First-principles data

[r²SCAN+rVV10] C16H12FeN6S4 (space group P21/c): bulk modulus = 14 GPa
[r²SCAN] ZrNiRhAu (space group Pmmm, #47): mean interband ε2 from 800 to 2500 nm = 18
[r²SCAN+rVV10] CsCuSb₂Cl₈ (space group P1̄, #2): field gradient Vzz (Cs) = -2.81 ×10²¹ V/m², field gradient's asymmetry (Cs) = 0.82, quadrupole coupling size (Cs) = 0.233 MHz, highest NQR line (Cs) = 0.046 MHz, field gradient Vzz (Cu) = -8.62 ×10²¹ V/m², field gradient's asymmetry (Cu) = 0.39
[r²SCAN] CaHfTaIr₂ (space group I4̄m2, #119): electrons per atom (filled shells, Hf 5d) = 3.1, band centre from the Fermi level (filled shells, Hf 5d) = -2.71 eV, electrons per atom (filled shells, Ta 5d) = 4.0, band centre from the Fermi level (filled shells, Ta 5d) = -2.58 eV, electrons per atom (filled shells, Ir 5d) = 8.0, band centre from the Fermi level (filled shells, Ir 5d) = -3.36 eV
[r²SCAN+U] Ca₂CoO₄ (space group Immm, #71): magnetic moment = 0.0 μB per atom
[HSE] A15 Cr3Pt (space group Pm-3n): calculated band gap = 0.0 eV
[r²SCAN] Zr₃WMn₈ (space group P1, #1): magnetisation = 0.028 T, spin polarisation at Fermi level = 16 %
[r²SCAN] Mg₂Ag₃Au₃ (space group Immm, #71): plasma frequency = 6.95 eV, rms Fermi velocity = 10.9 ×10⁵ m/s, resistivity times mean free path = 11.4 ×10⁻¹⁶ Ω m², lowest plasma frequency = 6.63 eV, highest plasma frequency = 7.16 eV, resistivity times mean free path along best axis = 10.7 ×10⁻¹⁶ Ω m²
[r²SCAN] SrYAgIn (space group F4̄3m, #216): bulk modulus = 48 GPa
[r²SCAN] Co2ZrSi2 (space group I4/mmm), -1% uniaxial strain along [100]: density of states within about 0.2 eV of the Fermi level = 0.434 states/eV per atom, energy relative to the unstrained cell = 1.141 meV/atom, uniaxial stress, positive in tension = -2.793 GPa
[r²SCAN shifted to the HSE06 gap] Na₂Mn₂SnS₆ (space group C2/m, #12): calculated onset above band gap = 0.04 eV, onset of direct absorption at 10 per μm = 2.55 eV, direct absorption at 589 nm = 6.8 per μm, efficiency of an ideal solar cell 0.5 μm thick by direct absorption = 22.4 %
[r²SCAN+rVV10] KIn₂GaBr₄ (space group P2/m, #10): band centre from the valence band top (filled shells, Ga 4s) = -3.85 eV, electrons per atom (filled shells, Ga 4p) = 0.9, electrons per atom (filled shells, Br 4p) = 5.4, band centre from the valence band top (filled shells, Br 4p) = -2.90 eV
[r²SCAN+U] calcite-type FeBO3 (space group R-3c), at 300 K: frequency below which heat is carried in 100 nm grains (50%) = 152 cm-1, frequency below which heat is carried in 100 nm grains (90%) = 296 cm-1
[r²SCAN+U shifted to the HSE06 gap] mullite-type YMn₂O₅: refractive index at 589 nm (along a) = 2.24, refractive index at 589 nm (along b) = 2.38, refractive index at 589 nm (along c) = 2.42
[r²SCAN] Cs2SrPbF6 (space group Fm-3m): electrons per atom (filled shells, Cs 5p) = 5.9, band centre from the valence band top (filled shells, Cs 5p) = -6.89 eV, electrons per atom (filled shells, Pb 6s) = 1.9, band centre from the valence band top (filled shells, Pb 6s) = -4.39 eV, electrons per atom (filled shells, Pb 6p) = 0.7, band centre from the valence band top (filled shells, Pb 6p) = -3.43 eV
[r²SCAN+SOC] BiAlO3 (space group Pmc21), holes: highest power factor over relaxation time (with a coefficient of at least 100 microvolt per K, 300 K) = 3.5 ×10¹⁰ W/(m K² s)
[r²SCAN] NaCmMo₂O₈ (space group I4̄, #82): mean Bader charge (Na) = 0.90 e, mean Bader charge (Cm) = 2.27 e, mean Bader charge (Mo) = 2.76 e, mean Bader charge (O) = -1.09 e
[r²SCAN+U] ZnCo₃Fe₇GeO₁₆ (space group P1, #1): largest atomic moment = 3.95 μB, magnetisation = 0.51 T, lead of parallel spins over the best other order = -149 meV per magnetic atom
[r²SCAN] Ga₃WN₅ (space group Pca2₁, #29): density = 7.90 g/cm³, energy above competing phases = 112 meV/atom, cohesive energy = 4.97 eV/atom
[r²SCAN] Li2CaSiO4 (space group I-42m) (remark: signs depend on the cell's orientation): Pockels coefficient (r63) = 0.68 pm/V, Pockels coefficient (r41) = 0.28 pm/V
[r²SCAN+rVV10 shifted to the HSE06 gap] Cs₂KLiSe₂ (space group Ibam, #72): refractive index at 589 nm (along a) = 2.09, refractive index at 589 nm (along b) = 2.08, refractive index at 589 nm (along c) = 2.07
[r²SCAN+D4] LiH₂SeI (space group Pmma, #51): volume = 21 Å³ per atom
[rMGGAC] BaZrV₂O₈ (space group P3̄m1, #164): calculated smallest direct gap = 3.829 eV
[r²SCAN] YSc₂IrO₈ (space group Cmmm, #65): bulk modulus = 167 GPa
[r²SCAN+rVV10 with HSE06 band edges] orthorhombic Ba₂PdF₆(100)/cubic Ge(100) heterointerface: valence offset (film less substrate) = -3.37 eV, conduction offset (film less substrate) = -0.0156 eV
[r²SCAN+rVV10] HNiS₂ (space group Pmn2₁, #31): volume = 14 Å³ per atom
[HSE06+SOC] SrVAsO₆ (space group P3̄1c, #163), hole transport (remark: The holes are so heavy that they may hop rather than move in bands, which the calculation assumes): Seebeck coefficient at 900 K (doping 1e+18 per cm³) = 894 μV/K, Seebeck coefficient at 900 K (doping 1e+19 per cm³) = 696 μV/K, Seebeck coefficient at 900 K (doping 1e+20 per cm³) = 498 μV/K, Seebeck coefficient at 900 K (doping 1e+21 per cm³) = 300 μV/K
[RS-DDH] CsLiCdTe2 (space group I-4m2): calculated band gap = 2.5 eV
[r²SCAN] BaMgMnS₃ (space group Cmcm, #63): mean field temperature = 257 K, Curie Weiss temperature = -387 K, magnon bandwidth = 34 meV, fastest magnon speed = 21 km/s, slowest magnon speed = 1.5 km/s
[r²SCAN] Li6O(PO4)Cl (space group F-43m): formation energy = -2.4 eV per atom
[r²SCAN with HSE06 band edges] Cu₂CdGeTe₂S₂ (space group C2, #5), Sb on the Ge site (Sb_Ge), in the growth regime where the defect forms most readily: formation energy with Fermi level at valence band top (charge +1) = 0.66 eV, formation energy with Fermi level at valence band top (charge 0) = 1.24 eV, formation energy with Fermi level at valence band top (charge -1) = 2.14 eV
[r²SCAN+SOC] Sc₂Te₃ (space group C2/m, #12), electron transport (remark: The undoped crystal's own electrons and holes change the coefficient by 10 μV/K or more up to 10²⁰ per cm³ at 300 K, up to 10²⁰ at 600 K and up to 10²⁰ at 900 K, and the second set's often at heavier doping and lower temperature too. Those values hang on the overlap, and on giving electrons and holes the same relaxation time. r2SCAN can close a real gap. HSE06 gives these bands a gap of 0.22 eV): highest power factor over relaxation time (with a coefficient of at least 100 microvolt per K, 300 K) = 10 ×10¹⁰ W/(m K² s)